At the r2SCAN level, C4Sc2Zr3 [C2/m] shows an energy above the hull (EAH) of 16 meV per atom, a cohesive energy of the solid of 7.02 eV/atom, a N(E_F) of 0.27 per eV per atom, a band-structure Sommerfeld coefficient γ_band of 5.67 mJ/(mol K²) and a mass density of 5.21 g/cm^3.
According to r2SCAN, AgLa2Y2 [I4/mmm] has an energy above the hull (EAH) of 11 meV per atom, a cohesive energy of the solid of 3.92 eV/atom, a N(E_F) of 0.91 per eV per atom, a band-structure Sommerfeld coefficient γ_band of 10.80 mJ/(mol K²) and a mass density of 5.99 g/cm^3.